Simulation summary

Calculations on NdCuIn (P-62m) with r2SCAN meta-GGA yield a shear modulus of 26.6 GPa, an E-modulus of 71.4 GPa, a Poisson ratio of 0.34, a ρ_calc of 7.96 g cm⁻³, a B of 74.2 GPa and an A_U of 4.9.
With r2SCAN meta-GGA, we obtain for Gd3Sn7 (Cmmm) a shear modulus of 34.8 GPa, an E-modulus of 87.8 GPa, a Poisson ratio of 0.26, a ρ_calc of 8.20 g cm⁻³, a B of 60.9 GPa and an A_U of 0.54.
With r2SCAN meta-GGA, we obtain for the platinum chromium oxide PtCrO4 (I41md, no. 109) a shear modulus of 97.4 GPa, an E-modulus of 259 GPa, a Poisson ratio of 0.33, a ρ_calc of 8.46 g cm⁻³, a B of 251 GPa and an A_U of 3.5.
With r2SCAN meta-GGA, we obtain for La4C2F5 (Immm) a shear modulus of 28.4 GPa, an E-modulus of 74.1 GPa, a Poisson ratio of 0.30, a ρ_calc of 5.47 g cm⁻³, a B of 61.3 GPa and an A_U of 0.53.
Calculations on intermetallic BaCuSn2 (Cmcm, no. 63) with r2SCAN meta-GGA yield a shear modulus of 29.7 GPa, an E-modulus of 74.5 GPa, a Poisson ratio of 0.25, a ρ_calc of 6.64 g cm⁻³, a B of 49.5 GPa and an A_U of 0.50.
With r2SCAN meta-GGA, we obtain for Sc5CBi2Sb (P4/mmm) a shear modulus of 43.1 GPa, an E-modulus of 109 GPa, a Poisson ratio of 0.26, a ρ_calc of 6.28 g cm⁻³, a B of 75.6 GPa and an A_U of 1.0.
With r2SCAN meta-GGA, we obtain for intermetallic BaRu2Al9 (P6/mmm, no. 191) a shear modulus of 42.6 GPa, an E-modulus of 109 GPa, a Poisson ratio of 0.28, a ρ_calc of 4.17 g cm⁻³, a B of 83.4 GPa and an A_U of 0.90.
Calculations on the gold niobium sulfide AuNbS2 (P-6m2, no. 187) with r2SCAN meta-GGA yield a shear modulus of 48.7 GPa, an E-modulus of 128 GPa, a Poisson ratio of 0.31, a ρ_calc of 7.82 g cm⁻³, a B of 103 GPa and an A_U of 2.2.
Calculations on NiCoCr4S8 (F-43m) with r2SCAN meta-GGA yield a shear modulus of 40.8 GPa, an E-modulus of 106 GPa, a Poisson ratio of 0.30, a ρ_calc of 4.00 g cm⁻³, a B of 90.7 GPa and an A_U of 0.25.
Calculations on Hf3Fe2 (P4/mmm) with r2SCAN meta-GGA yield a shear modulus of 68.0 GPa, an E-modulus of 175 GPa, a Poisson ratio of 0.28, a ρ_calc of 12.8 g cm⁻³, a B of 135 GPa and an A_U of 0.16.
Calculations on the iron titanium oxide Fe2TiO5 (C2, no. 5) with r2SCAN+U yield a shear modulus of 85 GPa and an E-modulus of 223 GPa.
Calculations on intermetallic Fe3Pt5 (Cmmm, no. 65) with r2SCAN meta-GGA yield a shear modulus of 94.6 GPa, an E-modulus of 250 GPa, a Poisson ratio of 0.32, a ρ_calc of 16.6 g cm⁻³, a B of 230 GPa and an A_U of 0.41.
With r2SCAN meta-GGA, we obtain for gamma-Li3BN2 a shear modulus of 45.3 GPa, an E-modulus of 113 GPa, a Poisson ratio of 0.24, a ρ_calc of 1.79 g cm⁻³, a B of 69.8 GPa and an A_U of 0.23. As measured, Li3BN2 (α, tetragonal, P42212) has a density of 1.75 g/cm³ (experimental density).
Calculations on RuRhIn2 (Fm-3m) with r2SCAN meta-GGA yield a shear modulus of 86.9 GPa, an E-modulus of 224 GPa, a Poisson ratio of 0.29, a ρ_calc of 11 g cm⁻³, a B of 178 GPa and an A_U of 0.17.
Calculations on the strontium iron chromium oxide SrFeCr2O8 (C2/m, no. 12) with r2SCAN+U yield a shear modulus of 21.2 GPa, an E-modulus of 57.9 GPa, a Poisson ratio of 0.36, a ρ_calc of 3.56 g cm⁻³, a B of 68.6 GPa and an A_U of 2.3.
With r2SCAN+U, we obtain for SrFeSn(PO4)3 (R-3) a shear modulus of 49.5 GPa, an E-modulus of 113 GPa, a Poisson ratio of 0.14, a ρ_calc of 3.84 g cm⁻³, a B of 43.4 GPa and an A_U of 1.1.
Calculations on Ni2ScAsO6 (R3, no. 146) with r2SCAN+U yield a shear modulus of 103 GPa, an E-modulus of 264 GPa, a Poisson ratio of 0.28, a ρ_calc of 5.49 g cm⁻³, a B of 203 GPa and an A_U of 0.08.
Calculations on the indium tin sulfide In2Sn2S3 (C2/c, no. 15) with r2SCAN+rVV10 yield a shear modulus of 18.7 GPa, an E-modulus of 46.0 GPa, a Poisson ratio of 0.23, a ρ_calc of 5.35 g cm⁻³, a B of 26.4 GPa and an A_U of 1.4.
With r2SCAN+U, we obtain for CaLaCrWO6 (Pc) a shear modulus of 71.0 GPa, an E-modulus of 189 GPa, a Poisson ratio of 0.33, a ρ_calc of 7.06 g cm⁻³, a B of 187 GPa and an A_U of 0.94.
Calculations on the strontium calcium tin telluride Sr2CaSnTe4 (P2/m, no. 10) with r2SCAN+rVV10 yield a shear modulus of 24.1 GPa, an E-modulus of 60.2 GPa, a Poisson ratio of 0.25, a ρ_calc of 5.05 g cm⁻³, a B of 39.9 GPa and an A_U of 1.4.
With r2SCAN meta-GGA, we obtain for the vanadium manganese germanide VMnGe (Pnma, no. 62) a shear modulus of 50.3 GPa, an E-modulus of 127 GPa, a Poisson ratio of 0.27, a ρ_calc of 6.93 g cm⁻³, a B of 88.5 GPa and an A_U of 6.4.
Calculations on the scandium oxide Sc6O5 (C2/m, no. 12) with r2SCAN meta-GGA yield a shear modulus of 84 GPa and an E-modulus of 216 GPa.
Calculations on intermetallic LaPd2Zn9 (I41/amd, no. 141) with r2SCAN meta-GGA yield a shear modulus of 34 GPa and an E-modulus of 93 GPa.
With r2SCAN meta-GGA, we obtain for the calcium thorium carbide Ca2Th2C5 (Pbam, no. 55) a shear modulus of 46 GPa and an E-modulus of 117 GPa.
Calculations on LiSi2P3 (Cmc21) with r2SCAN+rVV10 yield a shear modulus of 39 GPa and an E-modulus of 99 GPa.
With r2SCAN meta-GGA, we obtain for the scandium magnesium carbide Sc3MgC (Pm-3m, no. 221) a shear modulus of 65.7 GPa, an E-modulus of 158 GPa, a Poisson ratio of 0.20, a ρ_calc of 2.91 g cm⁻³, a B of 88.0 GPa and an A_U of 0.01.
Calculations on the cobalt gallium germanide Co2GaGe (P4/mmm, no. 123) with r2SCAN meta-GGA yield a shear modulus of 54.5 GPa, an E-modulus of 149 GPa, a Poisson ratio of 0.36, a ρ_calc of 9.14 g cm⁻³, a B of 182 GPa and an A_U of 0.12.
Calculations on LaInGeS4 (P21, no. 4) with r2SCAN+rVV10 yield a shear modulus of 14.2 GPa, an E-modulus of 35.1 GPa, a Poisson ratio of 0.23, a ρ_calc of 4.16 g cm⁻³, a B of 21.2 GPa and an A_U of 0.89.
Calculations on ZnGaON (Pmc21, no. 26) with r2SCAN meta-GGA yield a shear modulus of 72.0 GPa, an E-modulus of 189 GPa, a Poisson ratio of 0.31, a ρ_calc of 5.89 g cm⁻³, a B of 167 GPa and an A_U of 0.14.
With r2SCAN meta-GGA, we obtain for CaCu2O4 (I41/a) a shear modulus of 59.9 GPa, an E-modulus of 156 GPa, a Poisson ratio of 0.30, a ρ_calc of 5.02 g cm⁻³, a B of 125 GPa and an A_U of 1.3.
With r2SCAN+U, we obtain for the gadolinium chromium oxide GdCrO4 (I4122, no. 98) a shear modulus of 46.0 GPa, an E-modulus of 124 GPa, a Poisson ratio of 0.34, a ρ_calc of 5.56 g cm⁻³, a B of 130 GPa and an A_U of 2.9.
Calculations on intermetallic Mg5In6 (P-1, no. 2) with r2SCAN meta-GGA yield a shear modulus of 17.6 GPa, an E-modulus of 46.6 GPa, a Poisson ratio of 0.33, a ρ_calc of 5.11 g cm⁻³, a B of 44.5 GPa and an A_U of 0.29.